Calculated properties

Formula & Space group & Case & Functional & Remark & Result \\
\hline
CsCl-type RuSi & - & W-for-Si substitution (W$_{Si}$), 1/16 substitution & hybrid DFT (HSE06) & - & DOS within ~0.4 eV of E$_{F}$ 0.137 states/eV per atom \\
Pd2CuSn2 & C2/m & - & r²SCAN+SOC & - & DOS within ~0.4 eV of E$_{F}$ 0.276 states/eV per atom \\
Sn$_{6}$Ge$_{5}$Pb & P3m1, #156 & - & rSCAN & - & DOS within ~0.4 eV of E$_{F}$ 0.176 states/eV per atom \\
La2Pd4AgSi3 & P-4m2 & Al substituting for Si (4-fold site), 1 in 12 & DFT (r2SCAN) & - & DOS within ~0.4 eV of E$_{F}$ 0.549 states/eV per atom \\
RhIn$_{3}$ & P4$_{2}$/mnm, #136 & at p = 6 GPa & DFT-PBEsol & - & DOS within ~0.4 eV of E$_{F}$ 0.262 states/eV per atom \\
TaZn$_{3}$ & P6$_{3}$/mmc, #194 & - & DFT (r2SCAN) & - & DOS within ~0.4 eV of E$_{F}$ 0.330 states/eV per atom \\
HfGa2-type TiAl$_{2}$ & - & - & TPSS & - & DOS within ~0.4 eV of E$_{F}$ 0.457 states/eV per atom \\
ScCu2O4 & C2/c & - & DFT (r2SCAN) & doubtful: the cells may differ in a second way, such as a distortion that only some of them made, so their differences needn't come from the stated change & DOS within ~0.4 eV of E$_{F}$ 0.254 states/eV per atom \\
Ag$_{12}$Sn$_{2}$BiPb & I4/mmm, #139 & - & optB88-vdW & - & DOS within ~0.4 eV of E$_{F}$ 0.295 states/eV per atom \\
Hf7C3 & R-3m & - & mTASK & - & DOS within ~0.4 eV of E$_{F}$ 0.448 states/eV per atom \\
W$_{3}$VSe$_{8}$ & P$\bar{6}$m2, #187 & Sb-for-Se substitution (Sb$_{Se}$) (site 3 of 4), 1/24 substitution & rev-vdW-DF2 & - & DOS within ~0.4 eV of E$_{F}$ 0.345 states/eV per atom; spin polarization near E$_{F}$ -9.14 %; net spin magnetisation per cell 2.4 Bohr magnetons; maximum local spin moment 0.768 Bohr magnetons \\
SrAgIn$_{2}$ & Cmcm, #63 & neutral missing Ag atom (v$_{Ag}$), 32-site supercell & DFT (r2SCAN) & - & DOS within ~0.4 eV of E$_{F}$ 0.387 states/eV per atom \\
Hf2S & P63/mmc & Y substituting for Hf, 1 in 16 & vdW-DF-C09 & - & DOS within ~0.4 eV of E$_{F}$ 0.418 states/eV per atom \\
HfZr4MoN6 & P3m1 & - & DFT (LDA) & - & DOS within ~0.4 eV of E$_{F}$ 0.389 states/eV per atom \\
Ir8Li3ZnGe4 & I4/mmm & on the lattice of Co8Li3ZnGe4 & GAM & - & DOS within ~0.4 eV of E$_{F}$ 0.176 states/eV per atom \\
ZrRu$_{2}$Si$_{2}$ & I4/mmm, #139 & - & rMS-RPBEl & - & DOS within ~0.4 eV of E$_{F}$ 0.400 states/eV per atom \\
LaPd$_{4}$Ag$_{2}$ & I4/mmm, #139 & Au-for-Ag substitution (Au$_{Ag}$), 1/8 substitution & hybrid DFT (HSE06) & - & DOS within ~0.4 eV of E$_{F}$ 0.293 states/eV per atom \\
Ge$_{5}$Se$_{7}$ & C2/m, #12 & +1% uniaxial deformation along [100] & DFT-PBEsol & doubtful & DOS within ~0.4 eV of E$_{F}$ 0.357 states/eV per atom \\
ScPtPdIn & F$\bar{4}$3m, #216 & Cd-for-In substitution (Cd$_{In}$), 1/8 substitution & hybrid DFT (HSE06) & - & DOS within ~0.4 eV of E$_{F}$ 0.386 states/eV per atom \\
Nb$_{4}$W$_{2}$RuCu & R$\bar{3}$m, #166 & - & optB88-vdW & - & DOS within ~0.4 eV of E$_{F}$ 0.620 states/eV per atom \\
BaPd$_{4}$B & Pnma, #62 & neutral missing Ba atom (v$_{Ba}$), 24-site supercell & hybrid DFT (HSE06) & - & DOS within ~0.4 eV of E$_{F}$ 0.217 states/eV per atom \\
Ti$_{3}$PtO & I4/mcm, #140 & Zr-for-Ti substitution (Zr$_{Ti}$) (15-fold site), dopant: Zr, 4.17% & DFT-PBEsol & - & DOS within ~0.4 eV of E$_{F}$ 0.953 states/eV per atom \\
Pu2ZnGa3 & R-3m & - & TM & - & DOS within ~0.4 eV of E$_{F}$ 1.333 states/eV per atom; spin polarization near E$_{F}$ 69.60 %; maximum local spin moment 5.196 Bohr magnetons \\
Sc6Te5BrS6 & C2/m & close pair & DFT (r2SCAN) & - & DOS within ~0.4 eV of E$_{F}$ 0.245 states/eV per atom; E$_{int}$ of the pair (< 0 for attraction) -1.159 eV \\
CaRu$_{2}$P$_{2}$ & I4/mmm, #139 & Mg-for-Ca substitution (Mg$_{Ca}$), 1/5 substitution & DFT-PBEsol & - & DOS within ~0.4 eV of E$_{F}$ 0.326 states/eV per atom \\
Cu$_{2}$SiGeAs$_{2}$Te$_{2}$ & R3m, #160 & SL with (m, n) = (1, 1) & OFR2 & - & DOS within ~0.4 eV of E$_{F}$ 0.294 states/eV per atom \\
La6CoZn2 & P-62m & - & BEEF-vdW & - & DOS within ~0.4 eV of E$_{F}$ 1.316 states/eV per atom \\
GaAlNAs & Pmn21 & Sn substituting for Al, 1 in 8 & rev-vdW-DF2 & - & DOS within ~0.4 eV of E$_{F}$ 0.121 states/eV per atom \\
MoW$_{7}$N$_{8}$ & Imm2, #44 & - & r²SCAN+D3(BJ)-ATM & - & DOS within ~0.4 eV of E$_{F}$ 0.315 states/eV per atom \\
RuGe & Pnma, #62 & - & WC & - & DOS within ~0.4 eV of E$_{F}$ 0.807 states/eV per atom \\
MnVRh2 & P4/mmm & - & DFT-PBEsol & not the ground state & DOS within ~0.4 eV of E$_{F}$ 1.212 states/eV per atom; spin polarization near E$_{F}$ 8.38 %; maximum local spin moment 3.104 Bohr magnetons \\
Cr$_{2}$Ir$_{3}$B$_{5}$ & Imm2, #44 & neutral Ir on the Cr site (Ir$_{Cr}$), 50-site supercell & HISS & - & DOS within ~0.4 eV of E$_{F}$ 0.275 states/eV per atom \\